First-principles data

Calculations on Cu3Li3Ni2O8 (space group #166) (start: HSE06) with spin-polarised G0W0@HSE06 (with r²SCAN+U's spin-orbit coupling added) yield a QP band gap E_g (G0W0/HSE06, with SOC) of 2.20 eV and an energy of the lowest unoccupied d state above the CBM (G0W0 on HSE06, with SOC) of 0.00 eV.